compound  symmetry  functional  mean interband ε2 from 800 to 2500 nm
TiLaAs2  R-3m  r²SCAN  16